{"formula": "CsTlCu2Cl4", "sg": "I222", "xc": "HSEsol+SOC", "cell volume [Å³]": 476.8, "number of atoms in the cell": 16, "volume per atom [Å³]": 29.80}